{"formula": "CdAl4S7", "sg": "Pmn2_1", "xc": "r2SCAN+rVV10", "calculated least direct gap [eV]": 3.22}
{"formula": "NpMn2Si2", "sg": "I4/mmm", "case": "237Np Mössbauer spectrum", "xc": "DFT (r2SCAN)", "isomer shift against NpAl2 (Np) [mm/s]": 10}
{"formula": "Ca3SnO(100) on top of MgTa2O6(100)", "xc": "r2SCAN+rVV10 with HSE06 band edges", "valence offset (film less substrate) [eV]": 4.84, "conduction offset (film less substrate) [eV]": 0.635}
{"formula": "Ca2InSn", "sg": "P4/mmm", "xc": "DFT (r2SCAN)", "electrons per atom (filled shells, Sn 5p)": 3.6, "band centre from the Fermi level (filled shells, Sn 5p) [eV]": -2.05}
{"formula": "ScZrZn2", "sg": "P4/mmm", "xc": "DFT (r2SCAN)", "volume [Å³/atom]": 18.4}
{"formula": "LaAgZn3", "sg": "Cmcm", "xc": "DFT (r2SCAN)", "elastic constant (C44) [GPa]": 31.8, "elastic constant (C55) [GPa]": 19.6, "elastic constant (C66) [GPa]": 15.9}
{"formula": "Ti3Mo2Pt", "sg": "Cmmm", "xc": "DFT (r2SCAN)", "calculated band gap with spin-orbit coupling [eV]": 0.00}
{"formula": "VFe2Rh", "sg": "P4/mmm", "xc": "r2SCAN with spin–orbit coupling", "magnetic anisotropy constant [MJ/m³]": -0.91, "magnetic anisotropy energy [meV per magnetic atom]": -0.097, "spin magnetisation [T]": 0.85}
{"formula": "a-In–P–Te (16 at.% In, 12 at.% P and 72 at.% Te)", "xc": "r2SCAN+rVV10", "remark": "a learned potential made the glass", "electronic dielectric constant": 15.0, "static dielectric constant": 32.5}
{"formula": "YCuSe2", "sg": "C2/m", "case": "Se vacancy (V_Se), site 4i at 0.38 0 0.71, in the growth that favours it most", "xc": "r2SCAN with HSE06 band edges", "remark": "further charges may be stable", "formation energy with Fermi level in mid gap [eV]": 3.24}
{"formula": "La4P3F", "sg": "Cmmm", "xc": "r2SCAN+rVV10", "mean Bader charge (La) [e]": 1.59, "mean Bader charge (P) [e]": -1.82, "mean Bader charge (F) [e]": -0.90}
{"formula": "La5Ni4", "sg": "C2/m", "xc": "DFT (r2SCAN)", "reflectance (450 nm) [%]": 55, "reflectance (550 nm) [%]": 59, "reflectance (633 nm) [%]": 62, "reflectance (650 nm) [%]": 62}